compound	space group	system	functional	remark	result	experiment
hexagonal tantalum ditelluride	P63/mmc	-	DFT-LDA	-	density 9.52 g/cm³; energy above competing phases 50 meV/atom; states at Fermi level 1.14 per eV per atom	TaTe2 (phase not stated): density = 9.4 g/cm³ (monoclinic)
monoclinic magnesium tetraphosphide	P21/c	-	r2SCAN meta-GGA	-	mean on site force constant (Mg) 80 N/m; mean on site force constant (P) 200 N/m	-
tetragonal Ba3In2O6(001) grown on sodalite-type Ca4Al6O13(100)	-	-	r2SCAN+rVV10 with HSE06 band edges	-	valence offset (film less substrate) 1.54 eV; conduction offset (film less substrate) -1.95 eV	-
orthorhombic CaAu5Al2	Immm	-	r2SCAN meta-GGA	-	states at the Fermi level per eV per atom of its element (Ca 3d) 0.31; states at the Fermi level per eV per atom of its element (Au 5d) 0.075; states at the Fermi level per eV per atom of its element (Al 3p) 0.40	-
C24H34CoN2O10	P-1	-	r2SCAN+rVV10	-	volume 8.4 Å³/atom	-
monoclinic Rb2PaS3	C2/m	-	r2SCAN+rVV10	-	volume 30.1 Å³/atom	-
monoclinic InGa3Al2N6	P2	neutral vacant nitrogen site (next to 1 Al, 2 Ga and 1 In), 24-atom cell	AM05	doubtful: the moment doesn't fit the electron count, so bands are partly filled on this k-mesh	net spin moment of the cell 0.778 μB; largest spin moment on one atom 0.180 μB	-
amorphous In41Sn40Ga19 oxide	-	-	r2SCAN+rVV10	a learned potential made the glass	Cahill-Pohl minimum thermal conductivity at 300 K 0.93 W/(m K); Cahill-Pohl minimum thermal conductivity at high temperature 1.0 W/(m K); longitudinal speed of sound 5.08 km/s; transverse speed of sound 2.59 km/s	-
tetragonal Y2Cu3GaAl4	P-4m2	-	r2SCAN meta-GGA	-	unscreened plasma energy of free electrons 5.24 eV; least unscreened plasma energy over polarisations 4.34 eV; lowest plasmon 14.17 eV; sunlight absorbed by an opaque piece 40 %; daylight through a 10 nm film 26 %; width of hyperbolic range 0.00 eV	-
rhombohedral Y6Sc7Te14	R-3	(2-1-13)-oriented surface	r2SCAN meta-GGA	-	surface energy 0.44 J/m2	-
tetragonal CuCd2AlSe4	I-42m	-	r2SCAN+rVV10	-	volume 24.7 Å³/atom	-
Co2PtS4	Fd-3m	-	r2SCAN meta-GGA	-	shear modulus 34.0 GPa; Young's modulus 94.4 GPa; Poisson ratio 0.39; density 6.82 g/cm³; hydrostatic bulk modulus 143 GPa; universal anisotropy index 0.77	-